Computed values

With an optimally tuned hybrid (PBE-based), we obtain for Li4ZnAs2 in R3m a tuned share of exact exchange at short range of 32.8 % and a spread of the Wannier function that it's tuned on of 3.07 Å².
Calculations on orthorhombic Rb2BiH in Cmcm with an optimally tuned hybrid (PBE-based) yield a tuned share of exact exchange at short range of 40.2 % and a spread of the Wannier function that it's tuned on of 4.20 Å².
Calculations on RbAgBi2Se4 in R-3m with an optimally tuned hybrid (PBE-based) yield a tuned share of exact exchange at short range of 24.0 % and a spread of the Wannier function that it's tuned on of 3.88 Å².
With an optimally tuned hybrid (PBE-based), we obtain for CuSc3SiS7 in P63 a tuned share of exact exchange at short range of 27.8 % and a spread of the Wannier function that it's tuned on of 2.55 Å².
Calculations on Pb2HgBr6 in P-1 with an optimally tuned hybrid (PBE-based) yield a tuned share of exact exchange at short range of 38.5 % and a spread of the Wannier function that it's tuned on of 2.04 Å².
Calculations on tetragonal Sr2InTaO6 in I4/m with an optimally tuned hybrid (PBE-based) yield a tuned share of exact exchange at short range of 24.9 % and a spread of the Wannier function that it's tuned on of 1.19 Å².
Calculations on chalcopyrite MgSiAs2 in I-42d with an optimally tuned hybrid (PBE-based) yield a tuned share of exact exchange at short range of 28.6 % and a spread of the Wannier function that it's tuned on of 3.23 Å².
With an optimally tuned hybrid (PBE-based), we obtain for Po3TeO9 in R-3 a tuned share of exact exchange at short range of 23.4 % and a spread of the Wannier function that it's tuned on of 0.90 Å².
With an optimally tuned hybrid (PBE-based), we obtain for cubic Ba2GaSbO6 in Fm-3m a tuned share of exact exchange at short range of 24.9 % and a spread of the Wannier function that it's tuned on of 0.95 Å².
Calculations on tetragonal Li2PbSnS4 in I-42m with an optimally tuned hybrid (PBE-based) yield a tuned share of exact exchange at short range of 26.7 % and a spread of the Wannier function that it's tuned on of 3.71 Å².
With an optimally tuned hybrid (PBE-based), we obtain for NaCl-type TlI a tuned share of exact exchange at short range of 41.1 % and a spread of the Wannier function that it's tuned on of 5.21 Å².
Calculations on rhombohedral SrPbO3 in R3c with an optimally tuned hybrid (PBE-based) yield a tuned share of exact exchange at short range of 18.4 % and a spread of the Wannier function that it's tuned on of 1.19 Å².